Simulation summary

We ran optB88-vdW on RhGe2 [I4/mcm] and found that its lowest optical phonon at the zone centre (negative if imaginary) is 89.95 cm⁻¹.

We ran r2SCAN meta-GGA on LiTlPdO4 [Imma] and found that its energy above hull is 78 meV/atom, its cohesive energy is 3.70 eV/atom, its density is 6.89 g/cm³ and its formation energy with spin-orbit coupling is -0.954 eV/atom.

We ran r2SCAN meta-GGA on lithium hexafluoroaurate [R-3, no. 148] and found that its electron Frohlich coupling is 7.63, its hole Frohlich coupling is 5.25, its hole polaron binding is 312 meV and its mean longitudinal polar phonon is 55 meV.

We ran r2SCAN meta-GGA on PdSi3As2 [P1, no. 1] and found that its states at the Fermi level per eV per atom of its element (Pd 4d) is 0.006, its states at the Fermi level per eV per atom of its element (Si 3p) is 0.014, its states at the Fermi level per eV per atom of its element (As 4s) is 0.002 and its states at the Fermi level per eV per atom of its element (As 4p) is 0.015.